DFT results

Compound	Symmetry	Method	Result
Cu1 O6 Sb1 Ti2	No. 14	r2SCAN+rVV10	unit cell volume (80 atoms) 895.2 Å³
MgBeO2	Cm	r2SCAN meta-GGA	unit cell volume (16 atoms) 147.0 Å³
Ge1 Hf1 N2 O1	No. 107	WC	unit cell volume (10 atoms) 156.0 Å³
Br6 Ca2 Pb1	No. 12	HSE06+D3(BJ)	unit cell volume 581.2 Å³; number of atoms in the cell 18